compound & space group & method & unit cell volume [Å³] & number of formula units Z \\
\hline
wurtzite SiGe & P6$_3$mc & PET-OMAD-S (machine-learned potential) & 84.76 & 2 \\